Calculated properties

At the PET-MAD, harmonic, at constant volume, on a structure that the potential relaxed and DFT didn't level, Ti4C [R-3m, rhombohedral] shows a MLIP harmonic CV(298 K) of 102.5 J/(mol K).

According to PET-OMat, harmonic, at constant volume, on a structure that the potential relaxed and DFT didn't, CaNiMoO4(O2) [P-1] has a MLIP harmonic CV(298 K) of 172.8 J/(mol K).